Simulation summary

Q: What does PBEsol+DMFT give for the (11-20) surface plane of hexagonal Cr4GeC2As (P-6m2) (thickness t = 7.3 Å)?
A: The γ is 41.328 mJ/(mol K²).

Q: What does PBEsol+DMFT give for cubic CuCo (Pm-3m)?
A: The γ is 45.78 mJ/(mol K²).